Computed values

Crystal & Symmetry & Case & Functional & Remark & Result \\
\hline
Y6As3P2Se & C2/m & - & r²SCAN & - & ε′(633 nm) 10; imaginary part of the dielectric constant at a wavelength of 633 nm 7.2 \\
Hf3GeO8 & I-42m & Nb dopant on a Hf site, site 4d at 0 0.5 0.25 & r2SCAN with HSE06 band edges & further charges may be stable & zero-phonon transition energy for hole capture by the q = 0 defect 3.90 eV; lattice relaxation energy for hole capture by the 0 charge state 0.94 eV; mean phonon energy Eph for capture of a hole by the 0 charge state 78 meV; lower bound on the HR factor for hole capture at charge 0 12.1; emission maximum assuming radiative hole capture by a center of charge 0 2.96 eV \\